Computed values

| Compound | Symmetry | Case | Method | Result |
|---|---|---|---|---|
| CuFeSe₄ | P2/m | - | r2SCAN | Vzz(Cu) -0.91 ×10²¹ V/m²; asymmetry parameter of the electric field gradient at Cu 0.21; Cu quadrupolar coupling magnitude 4.86 MHz; max. NQR freq. (Cu) 2.45 MHz; Vzz(Fe) -10.6 ×10²¹ V/m²; asymmetry parameter of the electric field gradient at Fe 0.85 |
| InCrSe₃ | Pnma | at T = 300 K | r2SCAN+rVV10 | phonon thermal conductivity 5.9 W/m·K; lattice thermal conductivity κ_pure of isotopically pure material 6.0 W/m·K; κL at 100 nm grain size 3.2 W/m·K; lattice component of thermal diffusivity 3.9 mm²/s; CV 1.51 MJ/(m³ K); specific-heat-weighted anharmonic phonon linewidth in percent of frequency 1.1 |